Simulation summary

V2MoRh (space group P4/mmm)
functional: HSE06 hybrid DFT
cell volume (4 atoms): 54.70 Å³

ferroelectric RbH2PO4 (space group Fdd2)
functional: r2SCAN+rVV10
cell volume (Z = 8): 825.6 Å³

HfAuCuIn (space group F-43m)
functional: r2SCAN meta-GGA
cell volume (Z = 4): 283.3 Å³

YAgSn2S4 (space group P2/m)
functional: HSE06 hybrid DFT
cell volume (8 atoms): 185.0 Å³
volume per atom: 23.12 Å³

Cs2WO4 (space group Pnma)
functional: r2SCAN meta-GGA
cell volume: 657.2 Å³
number of formula units Z: 4

TlZnI3 (space group C2/m)
functional: DFT-LDA
cell volume: 696.1 Å³
number of atoms in the cell: 20

CrIrSi2 (space group P21/c)
functional: r2SCAN meta-GGA
cell volume: 216.6 Å³
number of atoms in the cell: 16
volume per atom: 13.54 Å³

GdIrCu (space group Imma)
functional: r2SCAN meta-GGA
cell volume: 206.2 Å³
number of atoms in the cell: 12

K2Ba2W3O12 (space group P1)
functional: DFT (PBEsol)
cell volume: 385.7 Å³
number of atoms in the cell: 19

NaInO2 (space group Fd-3m)
functional: r2SCAN meta-GGA
cell volume (Z = 16): 784.6 Å³

cubic VC
functional: DFT (PBE)
cell volume (8 atoms): 72.44 Å³
volume per atom: 9.055 Å³

Sr2CoOsO6 (space group I4/m)
functional: DFT (PBEsol)
cell volume (Z = 2): 236.6 Å³

TaInS2 (space group P-6m2)
functional: DFT (PBEsol)
cell volume (Z = 1): 80.79 Å³

Ca2IrZn2 (space group C2/m)
functional: r2SCAN meta-GGA
cell volume: 447.4 Å³
number of formula units Z: 4

PdGaF7 (space group C2/c)
functional: r2SCAN+rVV10
cell volume: 888.5 Å³
number of atoms in the cell: 72

Cd3GeTe4 (space group I-42m)
functional: r2SCAN+rVV10
cell volume (Z = 2): 567.5 Å³
volume per atom: 35.47 Å³

SnGe3 (space group Cm)
functional: PET-OMat-S (machine-learned potential)
cell volume: 430.9 Å³
number of formula units Z: 4
volume per atom: 26.93 Å³

KZnAs (space group P6_3mc)
functional: DFT (PBEsol)
cell volume: 171.5 Å³
number of atoms in the cell: 6

hcp Tl
functional: r2SCAN meta-GGA
cell volume (2 atoms): 60.35 Å³
volume per atom: 30.17 Å³

RuPdSi (space group P4/nmm)
functional: HSE06 hybrid DFT
remark: doubtful: it relaxed to a cell whose proportions differ from the given one's by over 8%
cell volume: 89.56 Å³
number of atoms in the cell: 6

TaV2C2 (space group R-3m)
functional: DFT (PBEsol)
cell volume (hexagonal axes, 15 atoms): 163.6 Å³
volume per atom: 10.90 Å³

C (space group Fd-3m)
functional: AIREBO (force field)
cell volume: 44.99 Å³
number of atoms in the cell: 8

ScOBr (space group C2/m)
functional: DFT-LDA
cell volume (24 atoms): 445.7 Å³

Fr2YCuCl6 (space group Fm-3m)
functional: r2SCAN+rVV10
cell volume (40 atoms): 1120 Å³
volume per atom: 28.00 Å³